Computed values

crystal & space group & method & remark & result \\
\hline
Sn4Ge5Si5 & R3m & r2SCAN & - & unit cell volume (hexagonal axes) 1055 Å³; number of atoms in the cell 42 \\
MgTe6O13 & R-3 & r2SCAN & - & unit cell volume (hexagonal axes, 120 atoms) 1727 Å³ \\
NbRhNi2 & Pmmn & MACE-MPA-0 (machine-learned potential) & - & unit cell volume (8 atoms) 106.7 Å³ \\
Sb2Te3 (antimony telluride) & R-3m & SevenNet-l3i5+D3(BJ) (machine-learned potential) & - & unit cell volume (hexagonal axes) 470.9 Å³; number of formula units Z 3 \\
marcasite iron ditelluride & - & PBE & - & unit cell volume 127.9 Å³; number of atoms in the cell 6 \\
RbNaS & P4/nmm & r2SCAN & - & unit cell volume (Z = 2) 168.1 Å³; volume per atom 28.01 Å³ \\
RuCo6 & C2/m & PET-OMat-S (machine-learned potential) & - & unit cell volume 158.2 Å³; number of formula units Z 2; volume per atom 11.30 Å³ \\
tetragonal lanthanum oxyfluoride & - & r²SCAN+rVV10 & - & unit cell volume (6 atoms) 95.76 Å³ \\
Pb3MgZnSn3S8 & Cm & PET-MAD-S 1.6 (machine-learned potential) & - & unit cell volume (Z = 2) 761.6 Å³; volume per atom 23.80 Å³ \\
Mg6Hf2N6ClF & Fm-3m & r2SCAN & - & unit cell volume (Z = 4) 717.4 Å³ \\
Cd2SSe & P3m1 & PET-MAD-S 1.6+D3(BJ) (machine-learned potential) & - & unit cell volume 106.4 Å³; number of formula units Z 1 \\
FeCoMn & Pnma & HSE06 & - & unit cell volume (12 atoms) 117.4 Å³ \\
In4GaBN6 & Cm & PET-MAD-S 1.6 (machine-learned potential) & - & unit cell volume 303.3 Å³; number of atoms in the cell 24; volume per atom 12.64 Å³ \\
HfTi3N2 & Amm2 & PBEsol & - & unit cell volume (12 atoms) 153.6 Å³ \\
Hg2ZnS3 & Imm2 & PBE & - & unit cell volume 292.7 Å³; number of formula units Z 2 \\
NiAg2Cu3Ir & Cm & MACE-MPA-0 (machine-learned potential) & - & unit cell volume (14 atoms) 195.1 Å³ \\
EuPdPt2 & R-3m & r2SCAN & - & unit cell volume (hexagonal axes) 678.2 Å³; number of atoms in the cell 36 \\
La2FeZnO6 & R-3 & PBEsol & doubtful & unit cell volume (hexagonal axes, Z = 3) 343.8 Å³ \\
TaNbMo4 & P-3m1 & PBEsol & - & unit cell volume 95.83 Å³; number of formula units Z 1 \\
MoSiC2 & P63mc & PBE & - & unit cell volume (8 atoms) 93.87 Å³ \\
CaUBr6 & C2/c & r²SCAN+rVV10 & - & unit cell volume (32 atoms) 1131 Å³ \\
BaYSe2H & P4/mmm & r2SCAN & - & unit cell volume (5 atoms) 132.7 Å³; volume per atom 26.54 Å³ \\
K2S5 (potassium pentasulfide) & P212121 & r²SCAN+rVV10 & - & unit cell volume (Z = 4) 711.2 Å³; volume per atom 25.40 Å³ \\
α-cristobalite silica & - & r2SCAN & - & unit cell volume 171.8 Å³; number of formula units Z 4; volume per atom 14.32 Å³ \\
SiSe2 (silicon diselenide) & I-42d & r2SCAN & - & unit cell volume 317.1 Å³; number of formula units Z 4 \\
MnAlF5 & Immm & MACE-MPA-0 (machine-learned potential) & - & unit cell volume 179.9 Å³; number of atoms in the cell 14 \\
RbPt4Sb2 & Cmmm & r2SCAN & - & unit cell volume (14 atoms) 332.9 Å³; volume per atom 23.78 Å³ \\
Mg2Rh2P & P4/mbm & HSE06 & - & unit cell volume (10 atoms) 155.9 Å³ \\
MgThN2 & Imma & r2SCAN & - & unit cell volume 247.2 Å³; number of formula units Z 4 \\
NbN & Fm-3m & PBEsol & - & unit cell volume (Z = 4) 83.90 Å³; volume per atom 10.49 Å³ \\
C13H8Br2ClNO & P-1 & r²SCAN+rVV10 & - & unit cell volume 617.2 Å³; number of formula units Z 2 \\
TaNi2Si2 & I4/mmm & r²SCAN+rVV10 & - & unit cell volume 125.7 Å³; number of formula units Z 2; volume per atom 12.57 Å³ \\